[DFT (r2SCAN)] Ba2Ga3Ge5 in P-4m2, No. 115: elastic constant (C11) = 88.8 GPa, elastic constant (C12) = 58.3 GPa, elastic constant (C13) = 24.1 GPa, elastic constant (C33) = 102 GPa, elastic constant (C44) = 30.2 GPa, elastic constant (C66) = 21.6 GPa
[DFT (r2SCAN)] TiV2Ir in P4_2/mmc, No. 131: elastic constant (C11) = 420 GPa, elastic constant (C12) = 156 GPa, elastic constant (C13) = 137 GPa, elastic constant (C44) = 94.1 GPa, elastic constant (C66) = 87.0 GPa
[r2SCAN+U] ordered Rb0.5Na3.5CoO3 in C2/m, No. 12: elastic constant (C11) = 78.2 GPa, elastic constant (C12) = 38.9 GPa, elastic constant (C13) = 32.3 GPa, elastic constant (C22) = 92.2 GPa, elastic constant (C23) = 24.6 GPa, elastic constant (C33) = 98.9 GPa
[DFT (r2SCAN)] La2AlSi2 in P4/mbm, No. 127: elastic constant (C11) = 87.4 GPa, elastic constant (C12) = 39.1 GPa, elastic constant (C13) = 59.4 GPa, elastic constant (C33) = 146 GPa, elastic constant (C44) = 77.3 GPa, elastic constant (C66) = 55.3 GPa
[DFT (r2SCAN)] Ba2SrF8 in C2/m: elastic constant (C11) = 73.4 GPa, elastic constant (C12) = 37.3 GPa, elastic constant (C13) = 32.8 GPa, elastic constant (C22) = 110 GPa, elastic constant (C23) = 56.9 GPa, elastic constant (C33) = 102 GPa
[DFT (r2SCAN)] HfFeBC in P4/nmm, No. 129: elastic constant (C11) = 370 GPa, elastic constant (C12) = 205 GPa, elastic constant (C13) = 110 GPa, elastic constant (C33) = 489 GPa, elastic constant (C44) = 113 GPa, elastic constant (C66) = 212 GPa
[r2SCAN+U] CrV2O6 in Pc, No. 7: elastic constant (C11) = 234 GPa, elastic constant (C12) = 134 GPa, elastic constant (C13) = 119 GPa, elastic constant (C22) = 224 GPa, elastic constant (C23) = 116 GPa, elastic constant (C33) = 388 GPa
[DFT (r2SCAN)] Sc3InO in Imma, No. 74: elastic constant (C11) = 186 GPa, elastic constant (C12) = 69.7 GPa, elastic constant (C13) = 47.9 GPa, elastic constant (C22) = 185 GPa, elastic constant (C23) = 60.1 GPa, elastic constant (C33) = 154 GPa
[DFT (r2SCAN)] Ti2P in P-62m: elastic constant (C11) = 293 GPa, elastic constant (C12) = 121 GPa, elastic constant (C13) = 100 GPa, elastic constant (C33) = 272 GPa, elastic constant (C44) = 104 GPa
[DFT (r2SCAN)] La3Ni7Ru2 in R-3m, No. 166: elastic constant (C11) = 194 GPa, elastic constant (C33) = 199 GPa
[DFT (r2SCAN)] Y3S4 in Cmmm, No. 65: elastic constant (C44) = 37.3 GPa, elastic constant (C55) = 59.9 GPa, elastic constant (C66) = 33.5 GPa
[r2SCAN+U] Sr12Fe8O27 in P-1, No. 2: elastic constant (C11) = 221 GPa, elastic constant (C12) = 87.5 GPa, elastic constant (C13) = 86.3 GPa, elastic constant (C22) = 228 GPa, elastic constant (C23) = 84.7 GPa, elastic constant (C33) = 228 GPa
[DFT (r2SCAN)] HfFeCoSn in F-43m, No. 216: elastic constant (C11) = 256 GPa, elastic constant (C12) = 96.0 GPa, elastic constant (C44) = 102 GPa
[r2SCAN+rVV10] ordered Ba0.5Sr2.5As2 in C2/m, No. 12: elastic constant (C11) = 43.0 GPa, elastic constant (C12) = 35.0 GPa, elastic constant (C13) = 7.0 GPa, elastic constant (C22) = 74.1 GPa, elastic constant (C23) = 20.3 GPa, elastic constant (C33) = 98.0 GPa
[DFT (r2SCAN)] La2Rh2Al in Cmce, No. 64: elastic constant (C44) = 16.8 GPa, elastic constant (C55) = 12.4 GPa, elastic constant (C66) = 15.0 GPa
[DFT (r2SCAN)] Mg2NiAu in P4/mmm, No. 123: elastic constant (C11) = 118 GPa, elastic constant (C12) = 79.9 GPa, elastic constant (C13) = 83.1 GPa, elastic constant (C33) = 105 GPa, elastic constant (C44) = 69.1 GPa, elastic constant (C66) = 65.5 GPa
[DFT (r2SCAN)] Gd2GeO5 in C2/c, No. 15: elastic constant (C44) = 46.3 GPa, elastic constant (C55) = 64.9 GPa, elastic constant (C66) = 39.0 GPa, elastic constant (C15) = -9.4 GPa, elastic constant (C25) = -2.1 GPa, elastic constant (C35) = 22.0 GPa
[DFT (r2SCAN)] MnCu5Sn2 in P4/mmm, No. 123: elastic constant (C11) = 167 GPa, elastic constant (C12) = 60.5 GPa, elastic constant (C13) = 114 GPa, elastic constant (C33) = 123 GPa, elastic constant (C44) = 52.8 GPa, elastic constant (C66) = 28.4 GPa
[DFT (r2SCAN)] Pd3Au2Ga2 in C2/m: elastic constant (C46) = 17.3 GPa
[DFT (r2SCAN)] YNiGa5 in P4/mmm, No. 123: elastic constant (C11) = 174 GPa, elastic constant (C12) = 37.2 GPa, elastic constant (C13) = 53.4 GPa, elastic constant (C33) = 168 GPa, elastic constant (C44) = 34.5 GPa, elastic constant (C66) = 50.6 GPa
[r2SCAN+rVV10] SnBrCl in Pnma, No. 62: elastic constant (C11) = 24.4 GPa, elastic constant (C12) = 12.6 GPa, elastic constant (C13) = 9.6 GPa, elastic constant (C22) = 41.7 GPa, elastic constant (C23) = 14.5 GPa, elastic constant (C33) = 26.6 GPa
[DFT (r2SCAN)] KCuPO4 in P2_1, No. 4: elastic constant (C46) = -10.0 GPa
[DFT (r2SCAN)] K2NiF4-type Sr2SnO4 in I4/mmm, No. 139: elastic constant (C11) = 238 GPa, elastic constant (C12) = 49.1 GPa, elastic constant (C13) = 79.8 GPa, elastic constant (C33) = 247 GPa, elastic constant (C44) = 65.4 GPa, elastic constant (C66) = 62.8 GPa
[DFT (r2SCAN)] Y3Pt4Al7 in C2/m, No. 12: elastic constant (C11) = 195 GPa, elastic constant (C12) = 92.9 GPa, elastic constant (C13) = 68.8 GPa, elastic constant (C22) = 206 GPa, elastic constant (C23) = 102 GPa, elastic constant (C33) = 184 GPa
[DFT (r2SCAN)] BaSeO3 in Pnma, No. 62: elastic constant (C11) = 77.8 GPa, elastic constant (C12) = 21.3 GPa, elastic constant (C13) = 25.1 GPa, elastic constant (C22) = 94.2 GPa, elastic constant (C23) = 45.0 GPa, elastic constant (C33) = 94.5 GPa
[r2SCAN+U] GaAlCrF6 in C2, No. 5: elastic constant (C11) = 67.7 GPa, elastic constant (C12) = 41.3 GPa, elastic constant (C13) = 20.0 GPa, elastic constant (C22) = 78.7 GPa, elastic constant (C23) = 19.1 GPa, elastic constant (C33) = 29.6 GPa
[r2SCAN+rVV10] ZnF6 in P-1, No. 2: elastic constant (C24) = -1.4 GPa, elastic constant (C25) = 0.9 GPa, elastic constant (C26) = -0.5 GPa, elastic constant (C34) = 4.4 GPa, elastic constant (C35) = 10.9 GPa, elastic constant (C36) = 3.1 GPa
[DFT (r2SCAN)] Co3RuAl4 in P4/mmm, No. 123: elastic constant (C11) = 314 GPa, elastic constant (C12) = 102 GPa, elastic constant (C13) = 116 GPa, elastic constant (C33) = 350 GPa, elastic constant (C44) = 146 GPa, elastic constant (C66) = 151 GPa
[DFT (r2SCAN)] ZrPdSi in Pnma, No. 62: elastic constant (C44) = 107 GPa, elastic constant (C55) = 99.5 GPa, elastic constant (C66) = 121 GPa
[r2SCAN+rVV10] C12H10Li2N4O10 in P21/m: elastic constant (C44) = 31.1 GPa, elastic constant (C55) = 17.5 GPa, elastic constant (C66) = 12.3 GPa, elastic constant (C15) = -4.3 GPa, elastic constant (C25) = -10.8 GPa, elastic constant (C35) = -15.8 GPa
[r2SCAN+rVV10] La3MgO in Cmmm, No. 65: elastic constant (C11) = 86.6 GPa, elastic constant (C12) = 29.5 GPa, elastic constant (C13) = 29.1 GPa, elastic constant (C22) = 77.4 GPa, elastic constant (C23) = 41.4 GPa, elastic constant (C33) = 93.6 GPa
[DFT (r2SCAN)] ZnAl2SiO6 in C2/c: elastic constant (C44) = 13.1 GPa, elastic constant (C55) = 43.5 GPa, elastic constant (C66) = 50.5 GPa, elastic constant (C15) = -8.2 GPa, elastic constant (C25) = 3.7 GPa, elastic constant (C35) = -11.7 GPa